First-principles data

Ti4Co2Al3Ga3 (I4/mmm) by PBEsol+DMFT -> linear specific heat coefficient γ 36.60 mJ/(mol K²)
Ni3C (R-3c) by PBEsol+DMFT -> linear specific heat coefficient γ 8.144 mJ/(mol K²)
TaPd2In (P4/mmm, No. 123) by PBEsol+DMFT -> linear specific heat coefficient γ 6.968 mJ/(mol K²)
Ta4Rh (I4/m, No. 87) by PBEsol+DMFT -> linear specific heat coefficient γ 8.525 mJ/(mol K²)
Fe2CoMn3 (P2/m, No. 10), at a pressure of 12 GPa by PBEsol+DMFT -> linear specific heat coefficient γ 34.074 mJ/(mol K²)
HfCo2Ga (Fm-3m, No. 225) by PBEsol+DMFT -> linear specific heat coefficient γ 23.424 mJ/(mol K²)
Cr3Si-type Nb3Al by PBEsol+DMFT -> linear specific heat coefficient γ 19.180 mJ/(mol K²); vs expt.: Sommerfeld coefficient = 31.808 mJ/(mol K²) (solid-state reacted powder, not annealed)
AlW2Ti (Imm2) by PBEsol+DMFT -> linear specific heat coefficient γ 6.184 mJ/(mol K²)
RhCoAl2 (Fm-3m) by PBEsol+DMFT -> linear specific heat coefficient γ 3.568 mJ/(mol K²)
CoPdNi (C2/m, No. 12), (100) face, film 10.6 angstroms in thickness by PBEsol+DMFT -> linear specific heat coefficient γ 117.72 mJ/(mol K²)
RhPd3 (C2/m, No. 12) by PBEsol+DMFT -> linear specific heat coefficient γ 24.912 mJ/(mol K²)
TiAsS4 (P2/m, No. 10), two-dimensional crystal, 1 ML by PBEsol+DMFT -> linear specific heat coefficient γ 4.566 mJ/(mol K²)